Simulation summary

r2SCAN+rVV10 gives RbReO2F4 [P-421m] a formation energy of -2.44 eV/atom.
r2SCAN predicts that antiperovskite Ca3PN [Pnma, No. 62] (absolute temperature 600 K) has a lattice thermal conductivity within one 100 nm grain (a) of 1.5 W/(m K), a lattice thermal conductivity within one 100 nm grain (b) of 1.8 W/(m K) and a lattice thermal conductivity within one 100 nm grain (c) of 1.7 W/(m K).
r2SCAN gives As4 Pd4 Ti1 Zr2 [Pm, No. 6] a states at the Fermi level per eV per atom of its element (Zr 4d) of 0.27, a states at the Fermi level per eV per atom of its element (Ti 3d) of 0.34, a states at the Fermi level per eV per atom of its element (Pd 4d) of 0.076, a states at the Fermi level per eV per atom of its element (As 4s) of 0.004 and a states at the Fermi level per eV per atom of its element (As 4p) of 0.066.
r2SCAN+rVV10 gives neutral V_Co in Co2 Ge1 N1 Sr1 [Cmcm, No. 63] (relative to the pure elements, supercell of 30 atoms) (remark: doubtful: it includes the strain energy of another functional's geometry) a formation energy of 0.85 eV.
r2SCAN predicts that Ni12CuB5 [Immm] has an electrons per atom (filled shells, Ni 3d) of 8.8, a band centre from the Fermi level (filled shells, Ni 3d) of -2.22 eV, an electrons per atom (filled shells, Cu 3d) of 9.7, a band centre from the Fermi level (filled shells, Cu 3d) of -2.95 eV, an electrons per atom (filled shells, B 2p) of 2.7 and a band centre from the Fermi level (filled shells, B 2p) of -5.40 eV.
vdW-DF3-opt2 predicts that a (100)-oriented surface of Ge2 Si1 [P2/m, No. 10] (H-capped slab of thickness 10.3 Å) has a surface electron affinity of 3.68 eV.
r2SCAN gives Sn5O2(PO4)2 [P-1] a mean phonon frequency (Sn) of 125 cm-1, a mean phonon frequency (P) of 628 cm-1 and a mean phonon frequency (O) of 463 cm-1.
r2SCAN predicts that Bi2 Ca1 O4 [Imma, No. 74] has an energy above hull of 119 meV/atom, a cohesive energy of 4.33 eV/atom, a density of 7.30 g/cm³ and a formation energy with spin-orbit coupling of -1.625 eV/atom.
r2SCAN predicts that Mg8Pt2Si [Immm] has a states at the Fermi level per eV per atom of its element (Pt 5d) of 0.13 and a states at the Fermi level per eV per atom of its element (Si 3p) of 0.46.
r2SCAN+rVV10 gives monoclinic NbSe3(10-1) deposited on antifluorite Ir2P(111) a work of separation of 1.19 J/m², a shortest distance across of 2.41 Å and a contact potential of -0.30 eV.
r2SCAN with HSE06 band edges gives Ba vacancy in Ba2MgSi2O7 [P-421m] (remark: further charges may be stable) a zero phonon line (electron capture at charge -1) of 3.86 eV, a relaxation energy (electron capture at charge -1) of 1.29 eV, a mean phonon energy (electron capture at charge -1) of 77 meV, a lower bound on the Huang Rhys factor (electron capture at charge -1) of 16.8, a classical barrier to nonradiative capture (electron capture at charge -1) of 1.28 eV and an emission peak if radiative (electron capture at charge -1) of 2.57 eV.
HSE06 gives In1 Li1 Mg3 Se4 Te1 [P1, No. 1] a calculated band gap of 2.98 eV.
r2SCAN predicts that Ge3 Si4 Sn1 [Cm, No. 8] has a lowest optical phonon at the zone centre (negative if imaginary) of 38.78 cm⁻¹.
r2SCAN+rVV10 predicts that Ag1 Cl6 Rb1 Zn2 [C2/c, No. 15] has an electrons per atom (filled shells, Rb 4p) of 6.0, a band centre from the valence band top (filled shells, Rb 4p) of -9.21 eV, an electrons per atom (filled shells, Ag 4d) of 9.9, a band centre from the valence band top (filled shells, Ag 4d) of -1.66 eV, an electrons per atom (filled shells, Zn 3d) of 10 and a band centre from the valence band top (filled shells, Zn 3d) of -5.77 eV.
HSE06 gives Cr1 Mg2 Mn3 S8 [R-3m, No. 166] a density of states within about 0.4 eV of the Fermi level of 0.001 states/eV per atom and a largest spin moment on one atom of 2.929 μB.
r2SCAN gives Ba1 Ca1 Sr2 [Pmm2, No. 25] a bulk modulus of 12 GPa.